| Compound | Space group | Method | Result |
|---|---|---|---|
| cobalt monosilicide | P6₃/mmc | PBEsol | volume of the unit cell (4 atoms) 48.11 Å³ |
| Mn4Fe3Nb3O20 | Cmmm | r²SCAN+U | volume of the unit cell (60 atoms) 621.6 Å³ |
| C5 Ge1 Si6 | P3m1 | rev-vdW-DF2 | volume of the unit cell (Z = 1) 148.8 Å³ |
| C7 F5 N1 | Pc | r²SCAN+D3(BJ) | volume of the unit cell (26 atoms) 328.7 Å³ |
| Co3TiO8 | P21/c | r2SCAN | volume of the unit cell 215.8 Å³; number of atoms in the cell 24; volume per atom 8.990 Å³ |
| Ge1 Se4 Si1 | P4̄2m | r²SCAN+rVV10 | volume of the unit cell 152.6 Å³; number of formula units Z 1 |
| tausonite (strontium titanium oxide) | - | WC | volume of the unit cell (Z = 1) 59.17 Å³ |
| Ge1 Nb1 Si3 W1 | Amm2 | PBEsol | volume of the unit cell (12 atoms) 171.4 Å³ |